Computed values

MnFe₄ (#166) was studied in revTPSS (remark: doubtful), where its unit cell volume (hexagonal axes, Z = 3) equals 149.5 Å³.

Zr₂RhAu₃ (#99) was studied in r²SCAN, where its unit cell volume equals 108.8 Å³ and its number of atoms in the cell equals 6.

ordered In₀.₂₅Ga₀.₇₅N (#8) was studied in GFN1-xTB (tight binding), where its unit cell volume (16 atoms) equals 222.4 Å³.

MnZnSi₂O₆ (#15) was studied in PBE+U, where its unit cell volume equals 482.8 Å³ and its number of formula units Z equals 4.